DFT results

Compound	Space group	System	Method	Result
Cd4MgSe5TeZn	Cm	(001) in-plane biaxial strain of -1%	r2SCAN meta-GGA	lowest zone-centre optic mode frequency (negative when imaginary) 33.08 cm^-1
CuHfMnS4	Imma	temp. 300 K	r2SCAN meta-GGA	lattice contribution to the thermal conductivity parallel to a 4.6 W/m·K; lattice contribution to the b-axis thermal conductivity 3.9 W/m·K; c-axis lattice thermal conductivity 2.8 W/m·K
Bi2CuScSe5	Cmc2_1	-	r²SCAN+rVV10	energy above the convex hull 28 meV/atom; cohesive energy (E_coh) 3.79 eV atom⁻¹; crystal density 6.80 g/cm^3; spin-orbit-corrected formation energy per atom -0.743 eV atom⁻¹
NaYbAs2O7	C2	-	r2SCAN meta-GGA	energy above the convex hull 4 meV/atom; cohesive energy (E_coh) 4.66 eV atom⁻¹; crystal density 4.92 g/cm^3; spin-orbit-corrected formation energy per atom -2.059 eV atom⁻¹